Q: What does PBEsol+DMFT give for W3Cr in Pm-3n?
A: The coefficient of the T-linear term in the electronic heat capacity is 4.280 mJ/(mol K²).

Task: estimate the DFT (r2SCAN) result for TcRu in P-6m2.
Answer: E_hull 15 meV atom⁻¹, cohesive energy 6.34 eV atom⁻¹, DOS at the Fermi level 0.83 per eV per atom, Sommerfeld parameter γ from the bare DOS at E_F 3.88 mJ/(mol K²) and crystal density 11.95 g cm⁻³